First-principles data

zircon-type LuVO4 (I41/amd) / HSEsol / net magnetic moment per f.u.: 0.00 μ_B
B2 RuGa / r2SCAN / net magnetic moment: 0.00 μB/formula unit